Simulation summary

As measured, Zr2Si (I4/mcm) has a melting point of 1925 °C, or 2198 K. Calculations on Zr$_2$Si [I4/mcm] with PET-MAD corrected by r²SCAN, by thermodynamic integration yield a T$_{melt}$ (ML potential + DFT correction) of 2393 K, a heat of fusion by a potential corrected by DFT of 117.9 kJ/mol and a volume change on melting (DFT-corrected potential) of 6.7 %.
Calculations on Ca$_2$Pd$_4$AgSn$_3$ [P$\bar{4}$m2] with DFT-r2SCAN yield an E above hull of 49 meV/atom, a cohesive energy of 3.95 eV per atom, an electronic DOS g(E$_F$) of 0.45 per eV per atom, a band-structure Sommerfeld coefficient γ$_{band}$ of 10.5 mJ/(mol K²), a mass density of 7.41 g/cc and a DFT+SOC formation energy of -0.621 eV per atom.